First-principles data

| Crystal | Symmetry | Case | Theory | Remark | Result |
|---|---|---|---|---|---|
| Ca2SiF8 | C2/m | at 300 K | r2SCAN meta-GGA | - | third-order anharmonic force in classically sampled thermal configurations as a percent of the harmonic force 15; percentage contribution of tunneling to thermal conductivity 9 |
| IrAg3Br2F6 | C2/m, monoclinic | - | r2SCAN meta-GGA | - | mean combined spin moment of each Ir atom and the polarization it induces 1.9 μB |
| TaLa2NaO6 | P21/c, monoclinic | holes | r2SCAN + spin-orbit coupling | - | Seebeck coefficient at 600 K and a carrier concentration of 1e+18 cm⁻³ 812 uV/K; Seebeck coefficient at 600 K and a carrier concentration of 1e+19 cm⁻³ 614 uV/K; Seebeck coefficient at 600 K and a carrier concentration of 1e+20 cm⁻³ 415 uV/K; Seebeck coefficient at 600 K and a carrier concentration of 1e+21 cm⁻³ 216 uV/K |
| ZnCaRb2F6 | Fm-3m, cubic | cell parameters taken from Rb2CaCdF6 | r2SCAN+D3(BJ) | - | εs 11.1 |
| AgRh3Y4 | P4/mmm, tetragonal | - | r2SCAN meta-GGA | - | ΔEf -0.74 eV atom⁻¹ |
| Hg3SSe2 | P3m1, trigonal | -2.4% strain applied along the [11-20] axis | DFT-LDA | - | mean atomic volume 26.8 Å³ per atom |
| InTiHfN | P-3m1, trigonal | - | MACE-MPA-0 (machine-learned potential) | - | second-order elastic constant C44 75.53 GPa; Hill-averaged Poisson ratio 0.276; polycrystalline longitudinal sound velocity 5.192 km s⁻¹; polycrystalline transverse sound velocity 2.888 km s⁻¹; Debye temperature from elastic constants 382.1 K |
| alpha-quartz SiO2 | P3221, trigonal | nitrogen replacing oxygen next to aluminum replacing silicon | HSE06 hybrid DFT | the host may rearrange around Al_Si–N_O(+2); shallow levels aren't counted | highest stable charge state q_max 2 e |
| non-crystalline As12Ge8S80 | - | - | r2SCAN meta-GGA | a learned potential made the glass | ε(0) 5.641 |
| PaRbCsO4 | I4mm, tetragonal | - | r2SCAN meta-GGA | - | mean Bader effective charge QB of Cs 0.85 e; mean Bader effective charge QB of Rb 0.86 e; mean Bader effective charge QB of Pa 2.94 e; mean Bader effective charge QB of O -1.16 e |
| NiSeO4 | Cmcm, orthorhombic | (001) slab, a half-occupied layer of Ni termination above O | r2SCAN+U | - | out-of-plane displacement of outer nickel atoms (positive away from the slab centre) -0.40 Å |
| orthorhombic Nb2Ni4O9 | Pbcn, orthorhombic | - | r2SCAN+U | - | G 77 GPa; E 201 GPa |